## Fe2Rh2Ca2AsP3 in C2
PBEsol+DMFT results
electronic specific-heat coefficient γ: 22.73 mJ/(mol K²)

## HfFe4Si3 in P4/mmm
PBEsol+DMFT results
electronic specific-heat coefficient γ: 7.600 mJ/(mol K²)

## Sn4Rh4CaSr in Cmmm
PBEsol+DMFT results
electronic specific-heat coefficient γ: 9.36 mJ/(mol K²)

## Ni3Sb4 in C2/m
PBEsol+DMFT results
electronic specific-heat coefficient γ: 8.750 mJ/(mol K²)